With r²SCAN, we obtain for W$_2$BaTeO$_9$ in P2$_1$ a shear modulus of 35.3 GPa, an elastic modulus of 89.5 GPa, a transverse contraction ratio of 0.27, a ρ$_{calc}$ of 7.02 g cm⁻³, a hydrostatic bulk modulus of 61.8 GPa and a universal elastic anisotropy index of 0.20. With r2SCAN+rVV10, we obtain for WSe$_2$ in P-6m2 a m$_e$* (∥ ab) of 0.63 mₑ and an effective mass of electrons along the crystallographic c axis of 0.50 mₑ. Calculations on Cu3I4 in P-43m with r2SCAN+rVV10 yield a computed E$_g$ (with SOC) of 0.00 eV. Calculations on VY$_6$O$_{12}$ in R-3 with r²SCAN yield a ρλ along the worst axis of 105 ×10⁻¹⁶ Ω m² and a current spin polarisation P of -100 %. With r2SCAN+U, we obtain for FeSr$_3$SbO$_7$ in I4mm a B/G of 1.72, a longitudinal speed of sound of 6.17 km/s, a transverse sound velocity of 3.53 km/s, a Debye-averaged speed of sound of 3.92 km/s, a Debye characteristic temperature of 488 K and a κ$_L$,min of 1.3 W/m·K. Calculations on Bi$_2$Pd$_4$Ca$_3$ in C2/m with r²SCAN yield a shortest Pd–Pd distance of 2.67 Å, a d$_{NN}$(Pd–Bi) of 2.76 Å and a d$_{NN}$(Ca–Pd) of 2.91 Å. Calculations on a (001) slab of NiMoP in Pnma (d$_{slab}$ = 10.4 Å) with HSEsol yield a work function φ of 4.1 eV. With r²SCAN, we obtain for Pt$_9$NbY$_2$ in P4/mmm a ratio of absorption cross-section to particle volume for a small sphere suspended in water at wavelengths of 400 to 700 nm of 7.7 μm²/μm³ and a ratio of absorption cross-section to particle volume for a small sphere suspended in water at wavelengths of 700 to 1350 nm of 2.5 μm²/μm³. With HSEsol, we obtain for NiFe$_3$Zr$_8$ in P422 a volume per atom of 18 Å³ per atom. Calculations on the (11-20) surface of CdS in P63mc (ending in CdS over CdS) with r2SCAN+rVV10 yield a mean of the two principal surface stresses (tension positive) of 0.2 N/m. With HSE, we obtain for Pt$_6$NbTi in P4/mmm (with the lattice vectors of TiNbRu$_6$) a computed E$_g$ of 0.0 eV. With r2SCAN+rVV10 shifted to the HSE06 gap, we obtain for GaBr2 in Pnna a refractive index at 589 nm for light polarized along a of 2.13, a refractive index n along [010] at λ = 589 nm of 2.09 and a refractive index n$_c$ at 589 nm of 2.09. Calculations on Pt$_5$Rh in P4/mmm with r²SCAN (remark: metallic, and in good metals electrons carry most of the heat) yield an electron thermal conductivity k$_e$ at 300 K (WF law) of 53 W/m·K, a B/G of 3.46, a longitudinal speed of sound of 4.28 km/s, a transverse sound velocity of 1.96 km/s, a Debye-averaged speed of sound of 2.20 km/s, a Debye characteristic temperature of 266 K and a κ$_L$,min of 0.75 W/m·K. With r2SCAN+rVV10, we obtain for Ga$_2$AgAsSe$_2$ in I-4m2 (calculated at 300 K) a 100 × F$_{cubic}$/F$_{harmonic}$ at classical thermal displacements of 20, a four-phonon percentage of the total scattering rate of heat-carrying phonons of 26 and a percentage of lattice thermal conductivity from wave-like tunnelling of 6. With r²SCAN, we obtain for BaSr2S3 in Immm a frequency of the lowest Γ-point optical mode (negative values denote imaginary frequencies) of 85.77 1/cm, a mean clamped-ion dielectric constant of 4.321 and a mean long-wavelength refractive index of 2.079. With r2SCAN+rVV10, we obtain for Bi$_3$La$_6$SbSe$_2$ in C2/m a volume per atom of 33 Å³ per atom. With r2SCAN+rVV10, we obtain for Sb$_3$Te in Cmcm a N(E$_F$) including spin-orbit coupling of 0.49 per eV per atom. Calculations on GdCmCd4 in P6/mmm with r²SCAN yield a computed E$_g$ of 0.0 eV. Calculations on a (010) slab of RuHfSi in Pnma (d$_{slab}$ = 4.0 Å) with HSE yield a D(E) averaged from about 0.2 eV below to about 0.2 eV above E$_F$ of 0.711 states/eV per atom. With r2SCAN+U, we obtain for Tl2ZnV3F12 in C2/m a saturation magnetisation μ_0M_s of 0.29 T and a spin polarization at E$_F$ of 100 %. With r²SCAN, we obtain for Y2CoNiAl4 in Amm2 an Y 4d electron count per atom (filled states) of 2.1, an occupied Y 4d band center relative to the Fermi level of -2.12 eV, a Co 3d electron count per atom (filled states) of 8.0, an occupied Co 3d band center relative to the Fermi level of -1.40 eV, a Ni 3d electron count per atom (filled states) of 8.9 and an occupied Ni 3d band center relative to the Fermi level of -2.12 eV. With r²SCAN, we obtain for the (110) surface of NaNb3O8 in Ibam (ending in 2 O over O and Na2Nb2, from the bulk band edges) a VBM depth below vacuum of 6.6 eV. Calculations on BiTi$_2$Hf in P4/mmm with r²SCAN yield a formation energy from the elements of -0.1 eV atom⁻¹. With r²SCAN, we obtain for Mo$_2$Ti$_2$WC$_5$ in R3m ((0001) plane strained biaxially by -3.6%, remaining dimensions unchanged) a D(E) averaged from about 0.2 eV below to about 0.2 eV above E$_F$ of 0.406 states/eV per atom, a strain energy per atom of 66.92 meV atom⁻¹ and an average in-plane stress (tensile positive) of -31.23 GPa.